DFT-r2SCAN gives ordered W0.5Mo0.5Cr2 [F-43m, cubic] (remark: metallic, and in good metals electrons carry most of the heat) a Pugh's ratio B/G of 4.16, a speed of sound (longitudinal) of 5.99 km s⁻¹, a transverse elastic wave velocity vt of 2.56 km s⁻¹, an average sound speed v_avg of 2.89 km s⁻¹, a characteristic Debye temperature Θ of 367 K and a minimal lattice thermal conductivity (k_min) of 1.1 W m⁻¹ K⁻¹.
DFT-r2SCAN gives Ba2PtAg [Amm2, orthorhombic] (remark: metallic, and in good metals electrons carry most of the heat) a Pugh's ratio B/G of 2.17, a speed of sound (longitudinal) of 2.71 km s⁻¹, a transverse elastic wave velocity vt of 1.45 km s⁻¹, an average sound speed v_avg of 1.62 km s⁻¹, a characteristic Debye temperature Θ of 151 K and a minimal lattice thermal conductivity (k_min) of 0.31 W m⁻¹ K⁻¹.
r²SCAN+rVV10 predicts that Y4GeTe2Se [P2/m, monoclinic] (remark: metallic, and in good metals electrons carry most of the heat) has a Pugh's ratio B/G of 1.60, a speed of sound (longitudinal) of 4.70 km s⁻¹, a transverse elastic wave velocity vt of 2.74 km s⁻¹, an average sound speed v_avg of 3.04 km s⁻¹, a characteristic Debye temperature Θ of 303 K and a minimal lattice thermal conductivity (k_min) of 0.63 W m⁻¹ K⁻¹.
DFT-r2SCAN predicts that Au3Sn4As [Cmmm, orthorhombic] (remark: metallic, and in good metals electrons carry most of the heat) has a Pugh's ratio B/G of 3.28, a speed of sound (longitudinal) of 3.23 km s⁻¹, a transverse elastic wave velocity vt of 1.51 km s⁻¹, an average sound speed v_avg of 1.70 km s⁻¹, a characteristic Debye temperature Θ of 177 K and a minimal lattice thermal conductivity (k_min) of 0.43 W m⁻¹ K⁻¹.
DFT-r2SCAN predicts that BaPdZn [P-6m2, hexagonal] (remark: metallic, and in good metals electrons carry most of the heat) has a Pugh's ratio B/G of 2.54, a speed of sound (longitudinal) of 3.37 km s⁻¹, a transverse elastic wave velocity vt of 1.71 km s⁻¹, an average sound speed v_avg of 1.92 km s⁻¹, a characteristic Debye temperature Θ of 191 K and a minimal lattice thermal conductivity (k_min) of 0.42 W m⁻¹ K⁻¹.
DFT-r2SCAN gives AgTeOF3 [P4_2/n, tetragonal] a Pugh's ratio B/G of 3.23, a speed of sound (longitudinal) of 3.16 km s⁻¹, a transverse elastic wave velocity vt of 1.48 km s⁻¹, an average sound speed v_avg of 1.67 km s⁻¹, a characteristic Debye temperature Θ of 202 K and a minimal lattice thermal conductivity (k_min) of 0.57 W m⁻¹ K⁻¹.
DFT-r2SCAN gives YWB4 [Pbam, orthorhombic] a Pugh's ratio B/G of 1.11, a speed of sound (longitudinal) of 7.81 km s⁻¹, a transverse elastic wave velocity vt of 5.00 km s⁻¹, an average sound speed v_avg of 5.49 km s⁻¹, a characteristic Debye temperature Θ of 744 K and a minimal lattice thermal conductivity (k_min) of 2.1 W m⁻¹ K⁻¹.
DFT-r2SCAN gives Hf3RhO [Cmcm, orthorhombic] (remark: metallic, and in good metals electrons carry most of the heat) a Pugh's ratio B/G of 2.12, a speed of sound (longitudinal) of 4.69 km s⁻¹, a transverse elastic wave velocity vt of 2.53 km s⁻¹, an average sound speed v_avg of 2.82 km s⁻¹, a characteristic Debye temperature Θ of 332 K and a minimal lattice thermal conductivity (k_min) of 0.85 W m⁻¹ K⁻¹.
r²SCAN+rVV10 gives Ca2ZnBiSb [Cmc2_1, orthorhombic] a Pugh's ratio B/G of 1.56, a speed of sound (longitudinal) of 3.67 km s⁻¹, a transverse elastic wave velocity vt of 2.16 km s⁻¹, an average sound speed v_avg of 2.39 km s⁻¹, a characteristic Debye temperature Θ of 234 K and a minimal lattice thermal conductivity (k_min) of 0.48 W m⁻¹ K⁻¹.
DFT-r2SCAN gives La2NiZn3Ga4 [P-4m2, tetragonal] (remark: metallic, and in good metals electrons carry most of the heat) a Pugh's ratio B/G of 1.98, a speed of sound (longitudinal) of 4.49 km s⁻¹, a transverse elastic wave velocity vt of 2.47 km s⁻¹, an average sound speed v_avg of 2.75 km s⁻¹, a characteristic Debye temperature Θ of 307 K and a minimal lattice thermal conductivity (k_min) of 0.74 W m⁻¹ K⁻¹.
DFT-r2SCAN predicts that Zn4B6O13 [I-43m] has a Pugh's ratio B/G of 2.11, a speed of sound (longitudinal) of 8.76 km s⁻¹, a transverse elastic wave velocity vt of 4.72 km s⁻¹, an average sound speed v_avg of 5.27 km s⁻¹, a characteristic Debye temperature Θ of 753 K and a minimal lattice thermal conductivity (k_min) of 2.3 W m⁻¹ K⁻¹.
DFT-r2SCAN gives Ba5Ir2 [C2/c, monoclinic] (remark: metallic, and in good metals electrons carry most of the heat) a Pugh's ratio B/G of 2.42, a speed of sound (longitudinal) of 2.21 km s⁻¹, a transverse elastic wave velocity vt of 1.14 km s⁻¹, an average sound speed v_avg of 1.28 km s⁻¹, a characteristic Debye temperature Θ of 113 K and a minimal lattice thermal conductivity (k_min) of 0.22 W m⁻¹ K⁻¹.